Simulation summary

Calculations on CoZn (P-6m2) with DFT (PBEsol) yield a unit-cell volume (Z = 1) of 23.31 Å³.
With DFT (r2SCAN), we obtain for Rb2Mo7O22 (P1) a volume of the conventional unit cell of 537.5 Å³ and a number of atoms in the cell of 31.
With GFN1-xTB (tight binding), we obtain for γ-CuI (F-43m) a unit cell volume of 237.4 Å³ and a number of atoms in the cell of 8.
Calculations on Co3RhSi2 (P-3m1) with DFT (r2SCAN) yield a cell volume of 68.46 Å³ and a number of formula units Z of 1.
Calculations on YCu2Sn2 (P4/nmm) with hybrid DFT (HSE06) yield a unit-cell volume of 204.6 Å³ and a number of atoms in the cell of 10.
Calculations on LiFeO3 (R-3) with MACE-MPA-0+D3(BJ) (machine-learned potential) yield a unit cell volume (hexagonal axes) of 292.7 Å³ and a number of atoms in the cell of 30.
Calculations on PbSnTeS (Pmmm) with DFT (r2SCAN) yield a unit cell volume (Z = 2) of 239.1 Å³ and a volume per atom of 29.88 Å³.
Calculations on TiCrC (P4/nmm) with DFT (r2SCAN) yield a cell volume V of 64.90 Å³, a number of atoms in the cell of 6 and a volume per atom of 10.82 Å³.